DFT results

Q: What does r²SCAN give for CaRhIn$_4$ in Pmma?
A: The interband contribution to ε$_2$ at 0.5 eV is 36, the interband contribution to ε$_2$ at 0.75 eV is 22, the interband contribution to ε$_2$ at 1 eV is 21, the interband contribution to ε$_2$ at 1.25 eV is 25, the interband contribution to ε$_2$ at 1.5 eV is 43 and the interband contribution to ε$_2$ at 2 eV is 34.

Q: What does PBEsol give for Ga$_7$Al$_3$ in C2/m?
A: The formation energy from the elements is 0.02 eV atom⁻¹.

Task: estimate the r²SCAN result for Pt3Ge2Si2 in C2/m.
Answer: ρλ figure of merit along the worst transport axis 30.8 ×10⁻¹⁶ Ω m²

Task: estimate the r²SCAN result for ScPtB$_4$ in Pbam.
Answer: dip position in the reflection spectrum 580 nm and dip reflectance 38 %

Task: estimate the HSE06 result for ZnAlVO$_5$ in Pnnm.
Answer: computed direct gap E$_g$^dir 3.68 eV

Task: estimate the r²SCAN result for Sc$_5$Zr$_3$N$_8$ in R-3m (remark: metallic, and in good metals electrons carry most of the heat).
Answer: Wiedemann–Franz estimate of κ$_e$ at room temperature 62 W/m·K, K/G 1.33, longitudinal acoustic velocity 9.21 km s⁻¹, transverse sound velocity 5.64 km s⁻¹, Debye sound velocity v$_D$ 6.22 km s⁻¹, θ$_D$ 818 K and minimum lattice thermal conductivity 2.2 W/m·K

Task: estimate the PBE0 result for Ca$_4$ZrTi$_3$Si$_4$O$_{20}$ in P-1.
Answer: computed bandgap 5.66 eV

Q: What does r2SCAN+rVV10 give for NiBi4 in P4/nbm?
A: The perceptual lightness L* is 85, the redness (a*) is 0.00, the CIE b* is 0.00 and the chroma C* is 0.00.

Q: What does G0W0+BSE give for Mg$_2$SiO$_4$ in P-3m1?
A: The binding energy of the lowest zero-momentum exciton is 0.769 eV and the n at 589 nm including e–h interaction is 1.668.
Experimentally, Mg2SiO4 (olivine) has a refractive index of 1.651 (at 589 nm, mean index).

Q: What does r2SCAN+rVV10 give for CsKYb$_2$P$_2$ in P4mm (at 300 K)?
A: The median phonon group velocity (heat-carrying modes, κ$_{max}$ direction) is 1.1 km s⁻¹ and the median lifetime of the phonons responsible for heat conduction along the easiest heat-flow direction is 7.0 ps.

Task: estimate the r²SCAN result for Ba$_6$In$_2$O in Fm-3m.
Answer: average Bader charge of Ba 1.00 e, average Bader charge of In -2.08 e and average Bader charge of O -1.48 e

Task: estimate the r2SCAN+rVV10 result for BaAl$_2$S$_4$ in I422 (at 600 K).
Answer: median free path of the heat carriers 6.8 nm, median group velocity of heat-carrying phonons 2.7 km s⁻¹ and median relaxation time τ of the heat carriers 2.8 ps

Q: What does r²SCAN give for Y$_3$Mg$_2$Pt$_3$ in P6$_3$/mcm?
A: The formation energy from the elements is -1.06 eV atom⁻¹.

Task: estimate the r²SCAN result for La$_2$Co$_2$Ga in Immm.
Answer: number of electrons in occupied 5d states per La atom 2.3, DOS-weighted average of E − E$_F$ over occupied La 5d states -1.95 eV, number of electrons in occupied 4f states per La atom 0.2, DOS-weighted average of E − E$_F$ over occupied La 4f states -1.30 eV, number of electrons in occupied 3d states per Co atom 7.9 and DOS-weighted average of E − E$_F$ over occupied Co 3d states -1.68 eV

Task: estimate the LDA result for tiemannite (HgSe) (-1% biaxial strain in the (110) plane).
Answer: computed bandgap 0.00 eV
In experiments on unstrained HgSe (F-43m), the band gap is 0.0 eV (zero-gap material).

Q: What does perturbation theory (r2SCAN+U) give for WO$_3$ in P2$_1$/c (temperature: 900, bands: hse06, carriers: electrons, doping: 19)?
A: The ε$_∞$ used in AMSET is 5.3.